First-principles data

compound, symmetry, theory, remark, result
rhombohedral barium erbium oxide Ba3Er2O6, "R-3c, rhombohedral", DFT-r2SCAN, 4f moments left out, magnetic moment per formula unit 0.00 μB
cubic intermetallic ScPt2Al, "Fm-3m, cubic", DFT-r2SCAN, -, magnetic moment 0.00 μB/formula unit
tetragonal MnCu2SiTe4, "I-42m, tetragonal", r2SCAN+rVV10, -, total spin moment 0.00 μB per formula unit
monoclinic Mn2Ge4SeTe5, "C2/m, monoclinic", DFT-HSE06, not the ground state, total spin moment per formula unit 10.00 μB
tetragonal intermetallic La5Y, "P4/mmm, tetragonal", DFT-r2SCAN, -, net magnetic moment 0.00 μB/formula unit
rhombohedral chromium sulfide Cr3S8, "R-3, rhombohedral", DFT-r2SCAN, -, magnetic moment per formula unit 8.00 μB
tetragonal intermetallic GdIr2Be2, "I4/mmm, tetragonal", DFT-r2SCAN, -, total magnetic moment 7.16 μB per formula unit
rhombohedral titanium oxide Ti3O, "R-3c, rhombohedral", DFT-r2SCAN, -, net magnetic moment per formula unit 0.00 μB
AcTaO4, Cmc21, DFT-r2SCAN, -, magnetic moment 0.00 μB per formula unit
tetragonal manganese iridium phosphide Mn3Ir5P, "P4/nmm, tetragonal", DFT-r2SCAN, -, magnetic moment 0.00 μB per formula unit
hexagonal aluminum arsenide AlAs, "P6_3, hexagonal", r2SCAN+rVV10, -, net magnetic moment per formula unit 0.00 μB
monoclinic Pa6PS5, "C2/m, monoclinic", DFT-r2SCAN, -, total spin moment per formula unit 2.02 μB